First-principles data

RuSc<sub>2</sub>Ge [No. 216] was studied in r2SCAN, harmonic, at constant volume, where its C<sub>v</sub> (r2SCAN, harmonic, T = 298 K) equals 92.8 J/(mol K).